1. U$_6$Ni (I4/mcm): DFT-r2SCAN net moment 0.22 μB per atom
2. ordered Cd$_{0.5}$Zn$_{0.5}$Se$_{0.5}$S$_{0.5}$ (P3m1): DFT-r2SCAN energy above hull 41 meV/atom, cohesive energy 2.84 eV/atom, density 4.99 g/cm³
3. La2ZnIrO6 (P21/c), (11-3) surface, ending in O over 3 O, from the bulk band edges: DFT-HSE06 surface ionization energy 5.53 eV
4. K2LiCrSe4 (Fddd): r²SCAN+rVV10 electrons per atom (filled shells, K 3p) 6.0, band centre from the Fermi level (filled shells, K 3p) -13.70 eV, electrons per atom (filled shells, Cr 3d) 5.0, band centre from the Fermi level (filled shells, Cr 3d) -2.65 eV, electrons per atom (filled shells, Se 4p) 4.7, band centre from the Fermi level (filled shells, Se 4p) -2.23 eV